Simulation summary

rhombohedral ZnGaAsS in R3m by r2SCAN meta-GGA → second-order elastic constant C$_{11}$ 139 GPa, second-order elastic constant C$_{12}$ 45.2 GPa, second-order elastic constant C$_{13}$ 36.6 GPa, second-order elastic constant C$_{33}$ 148 GPa, second-order elastic constant C$_{44}$ 35.9 GPa, second-order elastic constant C$_{14}$ -12.8 GPa
Sr4HfZr3O12 in P-1 by r2SCAN meta-GGA → second-order elastic constant C$_{24}$ 0.8 GPa, second-order elastic constant C$_{25}$ 0.1 GPa, second-order elastic constant C$_{26}$ 0.1 GPa, second-order elastic constant C$_{34}$ 1.1 GPa, second-order elastic constant C$_{35}$ 0.1 GPa, second-order elastic constant C$_{36}$ 0.2 GPa
triclinic InSe$_{3}$ in P1 by r2SCAN+rVV10 → second-order elastic constant C$_{24}$ -2.0 GPa, second-order elastic constant C$_{25}$ 3.0 GPa, second-order elastic constant C$_{26}$ 0.1 GPa, second-order elastic constant C$_{34}$ -14.1 GPa, second-order elastic constant C$_{35}$ 4.8 GPa, second-order elastic constant C$_{36}$ -1.1 GPa
FeHC5O4 in C2/m by r2SCAN meta-GGA → second-order elastic constant C$_{44}$ 49.9 GPa, second-order elastic constant C$_{55}$ 23.9 GPa, second-order elastic constant C$_{66}$ 11.7 GPa, second-order elastic constant C$_{15}$ 2.5 GPa, second-order elastic constant C$_{25}$ 12.5 GPa, second-order elastic constant C$_{35}$ 19.7 GPa
rhombohedral RbCeS$_{2}$ in R-3m by r2SCAN+rVV10 → second-order elastic constant C$_{11}$ 83.0 GPa, second-order elastic constant C$_{12}$ 24.4 GPa, second-order elastic constant C$_{13}$ 26.2 GPa, second-order elastic constant C$_{33}$ 66.9 GPa, second-order elastic constant C$_{44}$ 25.5 GPa, second-order elastic constant C$_{14}$ 9.6 GPa
monoclinic Sr$_{3}$Zn$_{2}$Ge$_{4}$ in C2/m by r2SCAN meta-GGA → second-order elastic constant C$_{46}$ -8.6 GPa
monoclinic Ba$_{2}$YPaO$_{6}$ in C2/m by r2SCAN meta-GGA → second-order elastic constant C$_{44}$ 46.1 GPa, second-order elastic constant C$_{55}$ 63.2 GPa, second-order elastic constant C$_{66}$ 44.1 GPa, second-order elastic constant C$_{15}$ -2.8 GPa, second-order elastic constant C$_{25}$ -9.9 GPa, second-order elastic constant C$_{35}$ -11.7 GPa
hexagonal Ni$_{2}$ZrSb in P6$_{3}$/mmc by r2SCAN meta-GGA → second-order elastic constant C$_{11}$ 266 GPa, second-order elastic constant C$_{12}$ 144 GPa, second-order elastic constant C$_{13}$ 105 GPa, second-order elastic constant C$_{33}$ 211 GPa, second-order elastic constant C$_{44}$ 75.9 GPa
orthorhombic Y$_{3}$Co$_{2}$Ga$_{9}$ in Immm by r2SCAN meta-GGA → second-order elastic constant C$_{11}$ 195 GPa, second-order elastic constant C$_{12}$ 70.7 GPa, second-order elastic constant C$_{13}$ 49.6 GPa, second-order elastic constant C$_{22}$ 151 GPa, second-order elastic constant C$_{23}$ 52.9 GPa, second-order elastic constant C$_{33}$ 176 GPa
monoclinic Ba$_{2}$Sn$_{3}$Bi$_{2}$ in C2/m by r2SCAN+rVV10 → second-order elastic constant C$_{11}$ 58.5 GPa, second-order elastic constant C$_{12}$ 26.1 GPa, second-order elastic constant C$_{13}$ 17.3 GPa, second-order elastic constant C$_{22}$ 43.7 GPa, second-order elastic constant C$_{23}$ 32.7 GPa, second-order elastic constant C$_{33}$ 64.6 GPa
rhombohedral VSe$_{2}$ in R3m by r2SCAN+rVV10 → second-order elastic constant C$_{11}$ 145 GPa, second-order elastic constant C$_{12}$ 46.9 GPa, second-order elastic constant C$_{13}$ 12.0 GPa, second-order elastic constant C$_{33}$ 41.6 GPa, second-order elastic constant C$_{44}$ 11.3 GPa, second-order elastic constant C$_{14}$ 2.8 GPa
monoclinic Mg$_{3}$ZnGa$_{3}$ in C2/m by r2SCAN meta-GGA → second-order elastic constant C$_{44}$ 25.1 GPa, second-order elastic constant C$_{55}$ 43.9 GPa, second-order elastic constant C$_{66}$ 22.3 GPa, second-order elastic constant C$_{15}$ -0.8 GPa, second-order elastic constant C$_{25}$ 4.3 GPa, second-order elastic constant C$_{35}$ 1.9 GPa
trigonal CsYGeCl$_{6}$ in P312 by r2SCAN+rVV10 → second-order elastic constant C$_{11}$ 27.1 GPa, second-order elastic constant C$_{12}$ 21.7 GPa, second-order elastic constant C$_{13}$ 12.4 GPa, second-order elastic constant C$_{33}$ 12.8 GPa, second-order elastic constant C$_{44}$ 7.4 GPa, second-order elastic constant C$_{15}$ 3.9 GPa
rhombohedral Er$_{4}$YAl$_{15}$ in R-3m by r2SCAN meta-GGA → second-order elastic constant C$_{11}$ 155 GPa, second-order elastic constant C$_{12}$ 34.7 GPa, second-order elastic constant C$_{13}$ 48.1 GPa, second-order elastic constant C$_{33}$ 178 GPa, second-order elastic constant C$_{44}$ 79.4 GPa, second-order elastic constant C$_{14}$ -1.1 GPa
orthorhombic Ag$_{3}$RhF$_{8}$ in C222 by r2SCAN meta-GGA → second-order elastic constant C$_{11}$ 29.7 GPa, second-order elastic constant C$_{12}$ 20.7 GPa, second-order elastic constant C$_{13}$ 25.2 GPa, second-order elastic constant C$_{22}$ 45.1 GPa, second-order elastic constant C$_{23}$ 27.9 GPa, second-order elastic constant C$_{33}$ 99.8 GPa
monoclinic La$_{2}$IrPd in P2$_{1}$/m by r2SCAN meta-GGA → second-order elastic constant C$_{11}$ 95.4 GPa, second-order elastic constant C$_{12}$ 73.7 GPa, second-order elastic constant C$_{13}$ 54.7 GPa, second-order elastic constant C$_{22}$ 113 GPa, second-order elastic constant C$_{23}$ 78.1 GPa, second-order elastic constant C$_{33}$ 110 GPa
triclinic Pd$_{4}$Ge in P-1 by r2SCAN meta-GGA → second-order elastic constant C$_{24}$ 9.7 GPa, second-order elastic constant C$_{25}$ 5.1 GPa, second-order elastic constant C$_{26}$ -8.9 GPa, second-order elastic constant C$_{34}$ -11.9 GPa, second-order elastic constant C$_{35}$ 13.0 GPa, second-order elastic constant C$_{36}$ 7.2 GPa
monoclinic Sr$_{2}$MnTaO$_{6}$ in P2$_{1}$/c by r2SCAN+U → second-order elastic constant C$_{46}$ 9.1 GPa
Ti3Ta2NbC6 in C2/m by r2SCAN meta-GGA → second-order elastic constant C$_{44}$ 229 GPa, second-order elastic constant C$_{55}$ 227 GPa, second-order elastic constant C$_{66}$ 220 GPa, second-order elastic constant C$_{15}$ -19.1 GPa, second-order elastic constant C$_{25}$ 20.0 GPa, second-order elastic constant C$_{35}$ 0.9 GPa
monoclinic Ca$_{2}$LaTaO$_{6}$ in Pc by r2SCAN meta-GGA → second-order elastic constant C$_{46}$ -5.4 GPa
BaSr4Ca8 in C2/m by r2SCAN meta-GGA → second-order elastic constant C$_{11}$ 24.1 GPa, second-order elastic constant C$_{12}$ 12.7 GPa, second-order elastic constant C$_{13}$ 7.0 GPa, second-order elastic constant C$_{22}$ 17.9 GPa, second-order elastic constant C$_{23}$ 12.4 GPa, second-order elastic constant C$_{33}$ 23.7 GPa
monoclinic Sc$_{6}$CO$_{5}$ in C2/m by r2SCAN meta-GGA → second-order elastic constant C$_{11}$ 350 GPa, second-order elastic constant C$_{12}$ 97.6 GPa, second-order elastic constant C$_{13}$ 106 GPa, second-order elastic constant C$_{22}$ 347 GPa, second-order elastic constant C$_{23}$ 108 GPa, second-order elastic constant C$_{33}$ 337 GPa
CaFe2Si4O12 in C2 by r2SCAN+U → second-order elastic constant C$_{11}$ 208 GPa, second-order elastic constant C$_{12}$ 77.2 GPa, second-order elastic constant C$_{13}$ 62.6 GPa, second-order elastic constant C$_{22}$ 191 GPa, second-order elastic constant C$_{23}$ 74.9 GPa, second-order elastic constant C$_{33}$ 271 GPa
orthorhombic OsCl$_{2}$F$_{2}$ in Cmmm by r2SCAN+rVV10 → second-order elastic constant C$_{44}$ 20.1 GPa, second-order elastic constant C$_{55}$ 20.2 GPa, second-order elastic constant C$_{66}$ 16.4 GPa
triclinic C$_{27}$H$_{20}$Br$_{2}$O$_{3}$ in P1 by r2SCAN+rVV10 → second-order elastic constant C$_{24}$ 2.0 GPa, second-order elastic constant C$_{25}$ 2.1 GPa, second-order elastic constant C$_{26}$ 3.5 GPa, second-order elastic constant C$_{34}$ -2.4 GPa, second-order elastic constant C$_{35}$ 0.3 GPa, second-order elastic constant C$_{36}$ -0.2 GPa
orthorhombic PdSi by r2SCAN meta-GGA → second-order elastic constant C$_{44}$ 84.2 GPa, second-order elastic constant C$_{55}$ 100 GPa, second-order elastic constant C$_{66}$ 81.2 GPa
cubic Ti$_{6}$IrIn in Pm-3 by r2SCAN meta-GGA → second-order elastic constant C$_{11}$ 216 GPa, second-order elastic constant C$_{12}$ 98.2 GPa, second-order elastic constant C$_{44}$ 23.7 GPa
Cr2Ti7O17 in P-1 by r2SCAN+U → second-order elastic constant C$_{24}$ 25.1 GPa, second-order elastic constant C$_{25}$ 23.1 GPa, second-order elastic constant C$_{26}$ -1.0 GPa, second-order elastic constant C$_{34}$ 22.4 GPa, second-order elastic constant C$_{35}$ -5.1 GPa, second-order elastic constant C$_{36}$ 26.6 GPa
monoclinic SrP$_{3}$ in C2/m by r2SCAN meta-GGA → second-order elastic constant C$_{46}$ 9.6 GPa
orthorhombic Ag$_{3}$Au$_{2}$Zn in Cmmm by r2SCAN meta-GGA → second-order elastic constant C$_{11}$ 139 GPa, second-order elastic constant C$_{12}$ 121 GPa, second-order elastic constant C$_{13}$ 105 GPa, second-order elastic constant C$_{22}$ 141 GPa, second-order elastic constant C$_{23}$ 101 GPa, second-order elastic constant C$_{33}$ 147 GPa
wurtz-stannite AgCd$_{2}$GaS$_{4}$ by r2SCAN meta-GGA → second-order elastic constant C$_{44}$ 15.6 GPa, second-order elastic constant C$_{55}$ 16.5 GPa, second-order elastic constant C$_{66}$ 17.7 GPa
Ba8Rh2O in C2/m by r2SCAN+rVV10 → second-order elastic constant C$_{46}$ -2.4 GPa